Simulation summary

formula, space group, method, result
LiB, P63/mmc, DFT (PBE), volume of the conventional unit cell (Z = 2) 43.20 Å³
rhombohedral As5 Cd5 Li4, #160, DFT (r2SCAN), volume of the conventional unit cell (hexagonal axes) 911.4 Å³; number of atoms in the cell 42